Computed values

When MgZnO2 (P3m1) is calculated with DFT-PBEsol, the unit cell volume is 114.5 Å³ and the number of formula units Z is 3.